| Compound | Symmetry | Theory | Remark | Result |
|---|---|---|---|---|
| TiMoS4 | P-6m2 | GFN1-xTB (tight binding) | doubtful: it relaxed to a cell whose proportions differ from the given one's by over 8% | volume of the conventional unit cell 105.7 Å³; number of atoms in the cell 6; volume per atom 17.61 Å³ |
| HfZn8 | I4/mmm | DFT (r2SCAN) | - | cell volume V 269.3 Å³; number of atoms in the cell 18; volume per atom 14.96 Å³ |
| K4BaSb2 | R-3m | r²SCAN+rVV10 | - | unit cell volume (hexagonal axes) 841.3 Å³; number of atoms in the cell 21; volume per atom 40.06 Å³ |
| CTi3O8 | R3m | DFT-PBEsol | - | unit cell volume (hexagonal axes) 708.6 Å³; number of formula units Z 3 |
| AgFe(SeO3)2 | R-3 | r²SCAN+U+rVV10 | - | cell volume V (hexagonal axes, 30 atoms) 386.4 Å³ |
| ScFe4B2 | Cmmm | DFT (r2SCAN) | - | unit cell volume (14 atoms) 151.2 Å³ |
| Hg3GeO4 | P1 | SevenNet-l3i5+D3(BJ) (machine-learned potential) | - | unit cell volume 141.7 Å³; number of atoms in the cell 8 |
| CrZr3N4 | R-3m | MACE-MPA-0 (machine-learned potential) | - | unit cell volume (hexagonal axes, Z = 3) 270.9 Å³ |
| Hg3S2Se | R3m | DFT (r2SCAN) | - | unit cell volume (hexagonal axes, 36 atoms) 978.7 Å³ |
| Sc5Ti3N8 | R-3m | r²SCAN+rVV10 | - | unit cell volume (hexagonal axes, 48 atoms) 503.0 Å³ |
| NaCaC2N | Pm | DFT (r2SCAN) | - | unit cell volume 135.4 Å³; number of formula units Z 2; volume per atom 13.54 Å³ |
| Ta2AlCN2 | Pm | MACE-MPA-0 (machine-learned potential) | - | conventional cell volume 67.41 Å³; number of formula units Z 1 |
| Sb4S3Se3 | P2/m | r²SCAN+rVV10 | - | cell volume 262.3 Å³; number of formula units Z 1 |
| RhCu8 | I4/mmm | DFT (r2SCAN) | - | unit-cell volume 211.6 Å³; number of atoms in the cell 18 |
| CoZnGa4 | Ibam | DFT (r2SCAN) | - | cell volume 398.4 Å³; number of atoms in the cell 24 |
| InSbO4 | P21/c | DFT (r2SCAN) | - | unit cell volume (12 atoms) 146.6 Å³ |